{"formula": "NiPt", "sg": "P1", "xc": "r²SCAN", "unit cell volume [Å³]": 159.4, "number of formula units Z": 6}